Simulation summary

PrCuGa3 (space group I4mm) / DFT-r2SCAN / real part of the dielectric function at 633 nm: -1.1 / Im(ε) at 633 nm: 32
Sc6RuBi2 (space group P-62m) / DFT-r2SCAN / real part of the dielectric function at 633 nm: 4.0 / Im(ε) at 633 nm: 10
YbAlB4 (space group Cmmm) / DFT-r2SCAN / real part of the dielectric function at 633 nm: 0.96 / Im(ε) at 633 nm: 11
La3AlSe2 (space group Immm) / r²SCAN+rVV10 / real part of the dielectric function at 633 nm: -0.61 / Im(ε) at 633 nm: 9.3
ZrPd3Zn2 (space group P-3m1) / DFT-r2SCAN / real part of the dielectric function at 633 nm: -1.9 / Im(ε) at 633 nm: 10
V6MoIr (space group Amm2) / DFT-r2SCAN / real part of the dielectric function at 633 nm: -4.5 / Im(ε) at 633 nm: 30
ReOF3 (space group P42/mnm) / r²SCAN+rVV10 / real part of the dielectric function at 633 nm: 0.59 / Im(ε) at 633 nm: 0.52
Ag5Ga2Al4 (space group C2/m) / DFT-r2SCAN / real part of the dielectric function at 633 nm: -23 / Im(ε) at 633 nm: 27
Ca2Ga2Al5 (space group P4/mmm) / DFT-r2SCAN / real part of the dielectric function at 633 nm: -4.0 / Im(ε) at 633 nm: 42
TiPd6Tl (space group P4/mmm) / DFT-r2SCAN / real part of the dielectric function at 633 nm: 4.0 / Im(ε) at 633 nm: 40
Pd4Ge3Si (space group Pm) / DFT-r2SCAN / real part of the dielectric function at 633 nm: 2.8 / Im(ε) at 633 nm: 21
TaNb6W5 (space group Immm) / DFT-r2SCAN / real part of the dielectric function at 633 nm: -3.0 / Im(ε) at 633 nm: 20
ScZrPt4Si2 (space group Amm2) / DFT-r2SCAN / real part of the dielectric function at 633 nm: 15 / Im(ε) at 633 nm: 22
Mg2Ir5PtB2 (space group P4/mbm) / DFT-r2SCAN / real part of the dielectric function at 633 nm: -0.07 / Im(ε) at 633 nm: 27
Zr3Rh2IrGa3 (space group P-62m) / DFT-r2SCAN / real part of the dielectric function at 633 nm: 16 / Im(ε) at 633 nm: 20
perovskite NaWO3 / r²SCAN+U / real part of the dielectric function at 633 nm: -4.1 / Im(ε) at 633 nm: 1.6